Sr2CdWO6 in No. 12 was studied in r²SCAN, where its magnetization M equals 0.00 μB/atom.